KNa2AuO2 (Pnnm) by r²SCAN -> vibrational entropy S_vib at T = 50 K 23.4 J/(mol K), vibrational entropy S_vib at T = 100 K 64.8 J/(mol K), vibrational entropy S_vib at T = 200 K 134.4 J/(mol K), vibrational entropy S_vib at T = 298 K 184.8 J/(mol K), vibrational entropy S_vib at T = 600 K 282.6 J/(mol K), vibrational entropy S_vib at T = 1000 K 357.0 J/(mol K)